Crystal  Space group  System  Method  Result
tetragonal ZnB2Se4  I-4  -  a learned potential, harmonic, on a structure that the potential relaxed and DFT didn't  lowest Γ-point optical phonon frequency from a machine-learned potential (negative if imaginary) 106 cm-1; maximum phonon frequency at Γ from a machine-learned interatomic potential (no NAC) 626 cm-1; lowest cell-doubling zone-boundary phonon frequency (MLIP, imaginary modes shown as negative) 64 cm-1; most negative phonon frequency (MLIP, 0 if no imaginary modes) 0 cm-1; maximum phonon frequency (machine-learning potential) 675 cm-1; average phonon frequency from a machine-learning interatomic potential 290 cm-1
tetragonal YbTaRu2  P4/mmm  99Ru Mössbauer parameters  DFT (r2SCAN)  δIS (Ru, rel. to Ru metal) -0.09 mm/s; Ru quadrupole coupling constant 0.17 mm/s; electric field gradient Vzz at Ru 2.16 ×10²¹ V/m²; (Vxx − Vyy)/Vzz at the Ru site 0.00
tetragonal In3GaAs4  P-4m2  +0.75% biaxial strain in the (110) plane  DFT-PBEsol  frequency of the lowest Γ-point optical mode (negative values denote imaginary frequencies) 45.28 cm-1
orthorhombic V2MnB2  Immm  -  DFT (r2SCAN)  first-neighbor distance r(B–B) 1.74 Å; shortest Mn–B bond length 2.10 Å; shortest V–B bond length 2.27 Å
monoclinic FrCuAu2S2  C2/m  -  r2SCAN+rVV10 shifted to the HSE06 gap  n∞ 2.35; high-frequency dielectric constant ε∞ 5.51; optical constant n at 589 nm 2.53; optical birefringence (λ → ∞) 0.309; birefringence at a wavelength of 589 nm 0.437; direct-transition absorption onset at α = 1 × 10⁴ cm⁻¹ 2.71 eV
tetragonal Zn4MnTe5  I-4  -  r2SCAN+rVV10  density of states effective mass for electrons 1.1 m₀; conduction band effective density of states Nc at 300 K 2.9e+19 cm⁻³; energy of the next same-spin conduction band above the lowest conduction band 0.11 eV; hole effective mass mh* 0.70 m₀; m*_DOS,h 1.7 m₀; 300 K effective density of valence-band states NV 5.7e+19 cm⁻³
tetragonal Ba4MnAs4  P42/nmc  -  r2SCAN+rVV10  net magnetization 0.33 μ_B/atom
NiPt5  P-62m  -  DFT (r2SCAN)  interband contribution to ε2 at 3 eV 14; interband contribution to ε2 at 5 eV 5.7